DFT results

According to WC, WRu<sub>2</sub>Ge (tungsten ruthenium germanide) in P4/mmm has a unit cell volume of 56.53 Å³ and a number of formula units Z of 1. According to MACE-MPA-0 (machine-learned potential), Na<sub>2</sub>LiGa<sub>3</sub>S<sub>3</sub>Se<sub>3</sub> in P31m has a unit cell volume of 239.8 Å³, a number of atoms in the cell of 12 and a volume per atom of 19.98 Å³. At the r2SCAN meta-GGA level, BaTiN2 in I-42d shows a unit cell volume (16 atoms) of 272.6 Å³. At the DFT (PBEsol) level, Zn3Al3As2PS3 in Cm shows a unit cell volume (Z = 2) of 496.0 Å³. At the DFT (PBEsol) level, TaSi<sub>4</sub>C<sub>5</sub> in P3m1 shows a unit cell volume of 110.9 Å³ and a number of atoms in the cell of 10. According to r2SCAN+rVV10, KCmTe<sub>2</sub> in R-3m has a unit cell volume (hexagonal axes, 12 atoms) of 433.4 Å³. According to r2SCAN+U, inverse spinel manganese cobaltite in Imma has a unit cell volume (Z = 4) of 290.4 Å³. According to GFN1-xTB (tight binding), TiSi<sub>5</sub>C<sub>6</sub> in P3m1 has a unit cell volume of 135.4 Å³ and a number of formula units Z of 1. At the HSE06 hybrid DFT level, K2CuSb in Cmcm shows a unit cell volume of 530.7 Å³, a number of atoms in the cell of 16 and a volume per atom of 33.17 Å³. According to DFT (PBEsol), the Sc-Cu-Al compound ScCu<sub>2</sub>Al<sub>3</sub> in P6/mmm has a unit cell volume (6 atoms) of 92.91 Å³ and a volume per atom of 15.48 Å³. At the SevenNet-l3i5 (machine-learned potential) level, lithium hexachloroniobate (LiNbCl<sub>6</sub>) in R-3 shows a unit cell volume (hexagonal axes, 24 atoms) of 623.1 Å³ and a volume per atom of 25.96 Å³. At the DFT (PBE) level, ZrMoCN in R3m shows a unit cell volume (hexagonal axes) of 136.1 Å³ and a number of atoms in the cell of 12. At the DFT-LDA level, Cr3Si-type trimolybdenum silicide shows a unit cell volume of 112.9 Å³ and a number of formula units Z of 2. According to PBEsol+D3(BJ), GaPSiSe in P3m1 has a unit cell volume (Z = 1) of 83.61 Å³. At the HSE06 hybrid DFT level, RuCu2Al4 in Cmmm shows a unit cell volume of 201.3 Å³ and a number of atoms in the cell of 14. At the rVV10 level, Te2Se in P63mc shows a unit cell volume of 188.3 Å³, a number of formula units Z of 2 and a volume per atom of 31.38 Å³. According to r2SCAN meta-GGA, the Nd-Mg-Pt compound NdMg<sub>5</sub>Pt<sub>3</sub> in Amm2 has a unit cell volume of 355.1 Å³ and a number of atoms in the cell of 18. According to HSEsol, chalcopyrite copper aluminum ditelluride has a unit cell volume of 429.1 Å³ and a number of atoms in the cell of 16. According to r2SCANh+SOC, GaAlSe<sub>3</sub> (gallium aluminum selenide) in Cc has a unit cell volume (Z = 4) of 505.1 Å³. According to r2SCAN meta-GGA, WIr2Zn in Pmmm has a unit cell volume (Z = 1) of 57.52 Å³. At the DFT (PBEsol) level, InAl<sub>2</sub>Sb<sub>3</sub> (indium aluminum antimonide) in Imm2 shows a unit cell volume (Z = 2) of 369.9 Å³. At the MACE-MPA-0+D3(BJ) (machine-learned potential) level, HfPtS<sub>4</sub> (hafnium platinum sulfide) in P2/m shows a unit cell volume (Z = 1) of 119.6 Å³. At the MACE-MPA-0 (machine-learned potential) level, CoAgSi<sub>2</sub> (cobalt silver silicide) in Pmn2<sub>1</sub> shows a unit cell volume (8 atoms) of 113.0 Å³. At the PET-OMat-S (machine-learned potential) level, PbSnZnBeAs4 in I-4, #82 shows a unit cell volume (16 atoms) of 400.8 Å³ and a volume per atom of 25.05 Å³.